{"compound": "TlGaNH", "space_group": "#156", "method": "HSE06+D3", "conventional cell volume [Å³]": 60.24, "number of formula units Z": 1}
{"compound": "ScHfFeRu", "space_group": "#99", "method": "r2SCAN", "unit cell volume (4 atoms) [Å³]": 65.72}
{"compound": "LiBaInBi2", "space_group": "#119", "method": "PET-OMat-S (machine-learned potential)", "unit cell volume [Å³]": 332.3, "number of formula units Z": 2, "volume per atom [Å³]": 33.23}
{"compound": "Rb2ZnSnS4", "space_group": "I-4", "method": "r2SCAN", "volume of the unit cell (Z = 2) [Å³]": 455.7, "volume per atom [Å³]": 28.48}
{"compound": "MgO2", "space_group": "#166", "method": "PET-OMAD-S (machine-learned potential)", "unit cell volume (hexagonal axes) [Å³]": 90.10, "number of atoms in the cell": 9}
{"compound": "Bi2LaAlO6", "space_group": "R3", "method": "PBEsol", "cell volume (hexagonal axes) [Å³]": 424.9, "number of atoms in the cell": 30}
{"compound": "Zn2Ge3O8", "space_group": "#212", "method": "r²SCANh", "unit cell volume [Å³]": 549.6, "number of formula units Z": 4}
{"compound": "MoZrN2", "space_group": "P-6m2", "method": "PBEsol", "unit cell volume [Å³]": 43.16, "number of formula units Z": 1}
{"compound": "Sc2VC2", "space_group": "#15", "method": "MACE-MPA-0 (machine-learned potential)", "unit cell volume (Z = 4) [Å³]": 270.8}
{"compound": "Pd5Ge", "space_group": "#12", "method": "MACE-MPA-0 (machine-learned potential)", "unit cell volume (Z = 2) [Å³]": 184.4}
{"compound": "BaPbF4", "space_group": "#123", "method": "PET-MAD-S 1.6 (machine-learned potential)", "cell volume (6 atoms) [Å³]": 111.5, "volume per atom [Å³]": 18.59}
{"compound": "YScZrO5", "space_group": "#99", "method": "r2SCAN", "unit cell volume (Z = 1) [Å³]": 122.4, "volume per atom [Å³]": 15.30}